Computed values

Formula & Symmetry & Case & Functional & Result \\
\hline
Ti5In4Al & P4/mmm & (101) surface, 5.8 Å film & PBEsol+DMFT & linear specific heat coefficient γ 86.61 mJ/(mol K²) \\
Rh2Ni3 & - & film with its surfaces parallel to the (001) planes, about 13 Å thick ({110} on the underlying cubic axes), with Co for the outermost Ni & PBEsol+DMFT & linear specific heat coefficient γ 66.90 mJ/(mol K²) \\
Co3CuNi2 & P3m1 & - & PBEsol+DMFT & linear specific heat coefficient γ 87.78 mJ/(mol K²) \\
monoclinic Pd8PtTe2 & C2/m & - & DFT-r2SCAN & energy above the convex hull 29 meV per atom; cohesion energy 4.10 eV atom⁻¹; DOS at the Fermi level 0.59 per eV per atom; bare Sommerfeld coefficient 15.3 mJ/(mol K²); ρ 11.75 g/cc; spin-orbit-corrected formation energy per atom -0.179 eV atom⁻¹ \\
rhombohedral Eu3Lu2Sb3O14 & R-3m & - & DFT-r2SCAN & energy above the convex hull 3 meV per atom; cohesion energy 5.59 eV atom⁻¹; DOS at the Fermi level 0.70 per eV per atom; bare Sommerfeld coefficient 36.3 mJ/(mol K²); ρ 7.84 g/cc; spin-orbit-corrected formation energy per atom -2.739 eV atom⁻¹ \\
cubic YCo4In & F-43m & - & DFT-r2SCAN & energy above the convex hull 115 meV per atom; cohesion energy 4.34 eV atom⁻¹; DOS at the Fermi level 1.15 per eV per atom; bare Sommerfeld coefficient 16.26 mJ/(mol K²); ρ 8.20 g/cc \\
ZnGeF4 & C2/c & - & r2SCAN+rVV10 & vibrational entropy at 50 K 18.0 J/(mol K); vibrational entropy at 100 K 54.0 J/(mol K); vibrational entropy at 200 K 121.2 J/(mol K); vibrational entropy at 298 K 171.0 J/(mol K); vibrational entropy at 600 K 268.8 J/(mol K); vibrational entropy at 1000 K 343.8 J/(mol K) \\
monoclinic ordered Sr0.2Ca0.8Se & C2/m & - & r2SCAN+rVV10 & constant-volume heat capacity at 50 K 15.8 J/(mol K); constant-volume heat capacity at 100 K 34.6 J/(mol K); constant-volume heat capacity at 200 K 45.2 J/(mol K); constant-volume heat capacity at 298 K 47.6 J/(mol K); constant-volume heat capacity at 600 K 49.4 J/(mol K); constant-volume heat capacity at 1000 K 49.6 J/(mol K) \\
tetragonal ScZrPd6 & P4/mmm & - & DFT-r2SCAN & energy above the convex hull 0.0 meV per atom; cohesion energy 5.17 eV atom⁻¹; DOS at the Fermi level 0.21 per eV per atom; bare Sommerfeld coefficient 4.00 mJ/(mol K²); ρ 10.17 g/cc \\
orthorhombic Sr2F5 & Ibam & - & DFT-r2SCAN & energy above the convex hull 32 meV per atom; cohesion energy 4.75 eV atom⁻¹; DOS at the Fermi level 0.10 per eV per atom; bare Sommerfeld coefficient 1.54 mJ/(mol K²); ρ 4.58 g/cc \\
orthorhombic NbWCN & Amm2 & - & PBEsol+DMFT & linear specific heat coefficient γ 1.056 mJ/(mol K²) \\
trigonal Zr10Ge6C & P-31m & - & DFT-r2SCAN & energy above the convex hull 0.0 meV per atom; cohesion energy 6.11 eV atom⁻¹; DOS at the Fermi level 0.41 per eV per atom; bare Sommerfeld coefficient 16.5 mJ/(mol K²); ρ 7.12 g/cc \\